When KCoRuP2 (I-4m2) is calculated with HSE06, the calculated band gap is 0.00 eV.

When Pb₄Te₃I₂ (C2/m) is calculated with r²SCAN + spin-orbit coupling, the valence spin splitting is 0.00 meV, the valence spin splitting coefficient α is 0.00 eV Å, the conduction spin splitting is 0.00 meV and the conduction spin splitting coefficient α is 0.00 eV Å.

When SeF (P1) is calculated with r²SCAN+rVV10, the electron effective mass is 0.94 electron masses.

We ran r2SCAN on GaTaZrHf₂Si (C2) and found that its bulk modulus is 151 GPa.